With HSE06, we obtain for KTaBr6 (F-43m, no. 216) a calculated least direct gap of 2.73 eV.